dielectric-dependent PBE0 gives a-Hf₀.₉Ti₀.₁O₂ in contact with MoS₂ monolayer (remark: a learned potential made the glass; this method failed its lab check) a computed forbidden gap width of the dielectric of 5.824 eV. r2SCAN+rVV10 gives Sn₆TeSe₃S₂ (C2/m) a Fermi-level density of states of 0.040 per eV per atom. DFT (r2SCAN) gives the (110) surface of LaIr2B2C (I4/mmm) (ending in LaB2C over 2 Ir) an electron work function of 3.06 eV. DFT (r2SCAN) gives Cu₅LiCs₂Se₆ (P4₂/nnm) a ρλ product of 33.5 10⁻¹⁶ Ω m², a ρ × λ (best axis) of 32.9 10⁻¹⁶ Ω m², a resistivity–mean free path product along the least favorable axis of 34.8 10⁻¹⁶ Ω m² and a net transport spin polarization along the majority-spin direction of 0.00 %. PBEsol+DMFT at 600 K with a fixed double counting predicts that SnCo₂ (Cmcm) has a percentage of magnetic-ion-derived states at the poorer edge of the DMFT gap E_g, reported as 0 if E_g is zero or set by a wide band of 0.00 %. DFT (r2SCAN) gives Pd₉CaSr₂ (R-3m) a 400–700 nm absorption cross section per volume of a sphere in water in the small-particle limit of 21 μm²/μm³ and a 700–1350 nm absorption cross section per volume of a sphere in water in the small-particle limit of 5.3 μm²/μm³. hybrid DFT (HSE06) gives RbSbSeTe (R3m) (remark: doubtful) a harmonic mean of the directional hole effective masses of 0.754 m₀. DFT (r2SCAN) predicts that Nb₂Cd₄O₉ (P-3c1) has a calculated density of 6.64 g/cm³, a formation energy ΔE_cp relative to the most competing phases of -4 meV atom⁻¹ and a cohesive energy of 4.92 eV atom⁻¹. r2SCAN+rVV10 gives C8H12N2S2Zn2 (Cmc21) a conduction-band effective mass of 5.10 m₀. DFT (r2SCAN) gives VRhO₄ (Cmcm) an elastic tensor component C11 of 237 GPa, an elastic tensor component C12 of 89.0 GPa, an elastic tensor component C13 of 89.8 GPa, an elastic tensor component C22 of 129 GPa, an elastic tensor component C23 of 52.6 GPa and an elastic tensor component C33 of 188 GPa. r2SCAN+U and HSE06 predicts that TiNiO₃ (R3c) has a strongest IR peak position of 571 cm⁻¹, an I_IR of the strongest band of 1158 km/mol, a total infrared intensity of 6407 km/mol and a highest polar longitudinal optical phonon frequency of 802 cm⁻¹. r2SCAN+rVV10 predicts that Rb2PaU2Se6 (C2/m) has an absolute local spin moment on Pa including SOC of 1.01 μ_B, an absolute local spin moment on U including SOC of 2.45 μ_B and a spin contribution to the total magnetic moment with SOC of 6.71 μB per formula unit. PET-MAD-S 1.6 (machine-learned potential) gives NaCsI₂ (P4/nmm) a lowest optical-branch frequency at the BZ center (negative for an imaginary mode) of 17.89 cm⁻¹. r2SCAN+rVV10 predicts that amorphous Si57H35C8 at 2.213 g/cm³ (remark: a learned potential made the glass; the alloy has partly unmixed) has a k_min(300 K) in the Cahill-Pohl model of 1.2 W m-1 K-1, a Cahill-Pohl minimum thermal conductivity at high temperature of 1.6 W m-1 K-1, a speed of sound (longitudinal) of 7.40 km s⁻¹ and a transverse sound velocity of 4.03 km s⁻¹. DFT (r2SCAN) predicts that LaY2OsSi2 (Pnma) has a ΔE_f of -0.65 eV atom⁻¹. r2SCAN+rVV10 gives CsAg2YBr6 (R3) a nearest-neighbour Y–Br distance of 2.80 Å, a nearest-neighbour Ag–Br distance of 2.84 Å and a nearest-neighbour Cs–Br distance of 3.46 Å.